Computed values

Formula  Symmetry  System  Method  Remark  Result  experiment
(10-1)-oriented GaTe5Y6 surface  C2/m  Y termination above Y4GaTe5  r2SCAN+rVV10  -  E_surf 0.68 J/m²  -
Ni2ZrSn  P63/mmc  -  DFT-r2SCAN  -  net magnetization 0.00 Bohr magnetons per atom  -
N2Sr3  C2/m  -  DFT-PBEsol  -  cell volume per atom 20.7 Å³/atom  -
Ca8IrPd2  C2/m  -  DFT-r2SCAN  -  ω_p 2.62 eV; square root of the mean-square Fermi velocity 3.72 ×10⁵ m/s; ρλ 28.6 ×10⁻¹⁶ Ω m²; ħω_p,min 2.41 eV; ħω_p (max) 2.78 eV; ρ_0λ along the best axis 25.8 ×10⁻¹⁶ Ω m²  -
Sc3P  Cmcm  -  DFT-PBEsol  -  net magnetization 0.00 Bohr magnetons per atom  -
CaIr2TaV  I-4m2  -  DFT-r2SCAN  -  unscreened Drude plasma energy 3.29 eV; lowest bulk plasmon energy 13.75 eV; solar absorptance of an opaque sample 49 %; light transmittance τ_v of a 10 nm layer 30 %; hyperbolic bandwidth 0.00 eV; mean imaginary part of the interband dielectric function from 800 to 2500 nm 32  -
NbNiZn  Pmma  -  DFT-r2SCAN  -  Nb-site V_zz 1.18 ×10²¹ V/m²; Nb quadrupolar asymmetry parameter η_Q 0.16; Nb quadrupolar coupling constant C_Q (absolute value) 9.17 MHz; position of the highest-frequency peak in the niobium NQR spectrum 1.52 MHz; Ni-site V_zz 0.85 ×10²¹ V/m²; Ni quadrupolar asymmetry parameter η_Q 0.74  -
Ca3Rh8Y  R3m  -  DFT-r2SCAN  -  E_form -0.54 eV/atom  -
Co4Mn  I4/m  -  DFT-r2SCAN  elastically unstable  stiffness coefficient c11 237 GPa; stiffness coefficient c12 147 GPa; stiffness coefficient c13 149 GPa; stiffness coefficient c33 222 GPa; stiffness coefficient c44 90.8 GPa; stiffness coefficient c66 83.8 GPa  -
OScY2Zr  P4/mmm  -  DFT-r2SCAN  -  Y-site V_zz 4.61 ×10²¹ V/m²; Y quadrupolar asymmetry parameter η_Q 0.43; Sc-site V_zz 2.02 ×10²¹ V/m²; Sc quadrupolar asymmetry parameter η_Q 0.00; Sc quadrupolar coupling constant C_Q (absolute value) 10.7 MHz; position of the highest-frequency peak in the scandium NQR spectrum 2.30 MHz  -
AuBr32Cl16Sr16Tl15  P2  -  DFT-r2SCAN  -  net magnetization 0.00 Bohr magnetons per atom  -
C8H20Cl4CuN2O4  P21/c  -  r2SCAN+rVV10  -  distance to the convex hull 95 meV/atom; atomisation energy per atom 4.11 eV/atom; density 1.75 g/cc  -
zincite (OZn)  -  +4.5% shear strain between [1-100] and [11-20]  BLYP  -  lowest ω_opt(Γ) (< 0 if imaginary) 79.00 1/cm  -
KAs4O6I  P6/mmm  electrons  r2SCAN + spin-orbit coupling  -  maximum power factor per unit relaxation time (PF/τ) at 300 K 9.8 ×10¹⁰ W/(m K² s); maximum power factor per unit relaxation time (PF/τ) at 600 K 30 ×10¹⁰ W/(m K² s); maximum power factor per unit relaxation time (PF/τ) at 900 K 52 ×10¹⁰ W/(m K² s)  -
(110)-oriented B2CrF8 surface  C2/c  F termination above 3 F, from the bulk band edges  DFT-HSE06  -  CBM depth below vacuum 4.33 eV  -
Cs2HgSe8Sn3  P212121  on the r2SCAN+rVV10 structure  G₀W₀@r2SCAN, plus r2SCAN's shift by spin-orbit coupling  -  calculated band gap E_g 2.19 eV  band gap = 1.96 eV (orthorhombic)
MoNa2O4  Fd-3m  -  DFT-r2SCAN  -  distance to the convex hull 0.0 meV/atom; atomisation energy per atom 4.97 eV/atom; density 3.67 g/cc  density = 3.6 g/cm³ (cubic, H1_1 type)
AuCuSb  F-43m  -  DFT-PBEsol  -  lowest ω_opt(Γ) (< 0 if imaginary) 98.58 1/cm  -
Br6InIr  C2  -  DFT-HSE06  -  calculated smallest direct gap 3.22 eV; calculated energy gap including spin-orbit interaction 3.10 eV; calculated minimum vertical band gap in the presence of SOC 3.12 eV  -
Pt4Rh4Sb  I4/mmm  -  DFT-r2SCAN  -  σ_abs/V for a small spherical nanoparticle in water at λ = 400–700 nm 11 μm²/μm³; σ_abs/V for a small spherical nanoparticle in water at λ = 700–1350 nm 3.1 μm²/μm³  -
AgClI  C2/m  -  r2SCAN+rVV10  -  Bader partial charge averaged over Ag sites 0.58 e; Bader partial charge averaged over I sites -0.04 e; Bader partial charge averaged over Cl sites -0.54 e  -
Pt5SiTl  P4/mmm  -  DFT-r2SCAN  -  n(Pt 5d) per atom summed over filled states 9.0; platinum 5d band centre (filled states only, Fermi level at zero) -3.05 eV; n(Tl 6s) per atom summed over filled states 1.3; thallium 6s band centre (filled states only, Fermi level at zero) -7.38 eV; n(Tl 6p) per atom summed over filled states 2.1; thallium 6p band centre (filled states only, Fermi level at zero) -4.25 eV  -
Fe2Pt  C2/m  -  DFT-r2SCAN  -  density of states at the Fermi level 0.61 per eV per atom  -
Br6Cs2HgIn2  P-1  -  r2SCAN+rVV10  -  cell volume per atom 37.0 Å³/atom  -
InSe2Zr  P-3m1  -  r2SCAN+rVV10  -  unscreened Drude plasma energy 3.83 eV; lowest bare plasma energy over all polarisations 2.85 eV; lowest bulk plasmon energy 15.45 eV; solar absorptance of an opaque sample 59 %; light transmittance τ_v of a 10 nm layer 37 %; hyperbolic bandwidth 0.00 eV  -
ZnAl2Te2Se2  P1  -  r2SCAN+rVV10 and r2SCAN  signs depend on the cell's orientation  piezoelectric stress coefficient e21 -0.02 C/m²; piezoelectric stress coefficient e22 -0.02 C/m²; piezoelectric stress coefficient e23 -0.02 C/m²; piezoelectric stress coefficient e24 0.02 C/m²; piezoelectric stress coefficient e25 0.07 C/m²; piezoelectric stress coefficient e26 0.00 C/m²  -
Li2CoMnCl6  R3  -  r2SCAN+U  -  E_form -1.61 eV/atom  -
delafossite CuInO2  R-3m  indium monovacancy  r2SCAN with HSE06 band edges  further charges may be stable  no. of unpaired e⁻ (charge -2) 1; no. of unpaired e⁻ (charge -3) 0.00  -
AsSb2Y3  I4/mmm  -  r2SCAN+rVV10  -  ε_1 at 633 nm 8.4; imaginary part of the dielectric constant at a wavelength of 633 nm 11  -
RhPd4Ag  Fddd  -  DFT-r2SCAN  -  density of states at the Fermi level 0.71 per eV per atom  -
C3Hf3N2Nb2  I4/mmm  -  PBEsol+DMFT  -  long-time d-shell moment in the paramagnet (maximum over sites) 0.082 Bohr magnetons; largest instantaneous d-shell moment m_inst 1.654 Bohr magnetons; mass enhancement factor 1.035  -
Fr3O8Rb2  C2/m  -  r2SCAN+rVV10  -  Bader partial charge averaged over Fr sites 0.89 e; Bader partial charge averaged over Rb sites 0.84 e; Bader partial charge averaged over O sites -0.54 e  -